Calculated properties

When electrons in CuCd2GaS4 (Cm) is calculated with r²SCAN+SOC (remark: The undoped crystal's own electrons and holes change the coefficient by 10 μV/K or more up to 10¹⁸ per cm³ at 600 K and up to 10¹⁹ at 900 K, and the second set's often at heavier doping and lower temperature too. Those values hang on the gap, and on giving electrons and holes the same relaxation time. r2SCAN usually makes a gap too narrow. HSE06 gives these bands a gap of 1.13 eV), the (S²σ/τ)_max at room temperature is 1.4 ×10¹⁰ W/(m K² s), the (S²σ/τ)_max at T = 600 K is 4.2 ×10¹⁰ W/(m K² s) and the (S²σ/τ)_max at T = 900 K is 9.1 ×10¹⁰ W/(m K² s).
When orthorhombic Ho2Rh3Sn5 (Cmc21, no. 36) is calculated with isotropic Eliashberg theory in r²SCAN, the isotropic Eliashberg Tc is 0.1 K.
When the (11-1) surface of monoclinic barium thiocyanate (Ba(SCN)2) (C2/c, no. 15) (outermost layer S, subsurface C, from the bulk band edges) is calculated with r2SCAN meta-GGA, the surface electron affinity is 2.30 eV.
We ran revPBE+D3 on bixbyite indium oxide and found that its ΔHf is -1.56 eV per atom. In experiments on it, the formation enthalpy is -221.3 kcal/mol (298 K).
We ran r²SCAN+D3(BJ) on 4Hb-tantalum diselenide (P63/mmc, no. 194) and found that its a-axis lattice constant is 3.466 Å and its length of lattice vector c is 25.18 Å. As measured, it has a = 3.46, c = 25.188 Å (4Hb).
When orthorhombic YMgAlSe4 (Imma, no. 74) is calculated with r²SCAN+rVV10, the stiffness coefficient c44 is 35.2 GPa, the stiffness coefficient c55 is 33.8 GPa and the stiffness coefficient c66 is 22.5 GPa.
When negative charge carriers (e⁻) in tetragonal ordered Mg0.5Zn0.5S (P-4m2, no. 115) is calculated with HSE06+SOC, the (S²σ/τ)_max at room temperature is 2.0 ×10¹⁰ W/(m K² s), the (S²σ/τ)_max at T = 600 K is 5.4 ×10¹⁰ W/(m K² s) and the (S²σ/τ)_max at T = 900 K is 9.7 ×10¹⁰ W/(m K² s).
We ran r²SCAN+rVV10 on monoclinic Y4Sb2AsS (P2/m, no. 10) (remark: metallic, and in good metals electrons carry most of the heat) and found that its B/G is 1.54, its longitudinal sound velocity is 5.04 km/s, its transverse sound velocity is 2.97 km/s, its average elastic wave velocity vm is 3.29 km/s, its Debye temperature (ΘD) is 331 K and its minimum lattice thermal conductivity is 0.70 W/m-K.